First-principles data

Formula; Symmetry; Theory; Result
Ba2In2O5; I-42m; r2SCAN+D3(BJ); "cell volume V 309.8 Å³; number of formula units Z 2"
NiSnO3; R-3; r2SCAN+U+rVV10; "cell volume V (hexagonal axes) 331.8 Å³; number of formula units Z 6"
NaCl-type MgSe; -; r2SCAN meta-GGA; cell volume V (8 atoms) 163.1 Å³
cubic SrSnO3; Pm-3m; revTPSS; "cell volume V 68.74 Å³; number of atoms in the cell 5"
RuZn3; I4/mmm; r2SCAN meta-GGA; "cell volume V 108.3 Å³; number of atoms in the cell 8; volume per atom 13.54 Å³"
ThUBe26; F432; r2SCAN meta-GGA; "cell volume V 1090 Å³; number of formula units Z 4"
In2AlPTe3; Cm; DFT (PBEsol); "cell volume V 421.5 Å³; number of formula units Z 2"
TlPt2S3; R-3m; r2SCAN+rVV10; cell volume V (hexagonal axes, 36 atoms) 785.2 Å³
Co3PtGeSi3; R3; PET-MAD-S 1.6 (machine-learned potential); cell volume V (hexagonal axes, Z = 3) 284.6 Å³
B2 RuGa; -; PET-MAD-S 1.6 (machine-learned potential); cell volume V (2 atoms) 26.95 Å³
GaScO3; R-3; DFT (PBEsol); "cell volume V (hexagonal axes) 318.4 Å³; number of atoms in the cell 30"
AgGaSi3H2Br3; P-1; r2SCAN meta-GGA; "cell volume V 455.0 Å³; number of formula units Z 2"
VCr5Sn2; P-4m2; MACE-MPA-0 (machine-learned potential); "cell volume V 112.6 Å³; number of formula units Z 1"
HfZrSi2O8; C222; MACE-MPA-0 (machine-learned potential); "cell volume V 279.4 Å³; number of formula units Z 2"
RhO2; I41/amd; MACE-MPA-0 (machine-learned potential); "cell volume V 151.2 Å³; number of atoms in the cell 12; volume per atom 12.60 Å³"
La2Ni2Zn; Immm; r2SCAN meta-GGA; "cell volume V 202.8 Å³; number of formula units Z 2"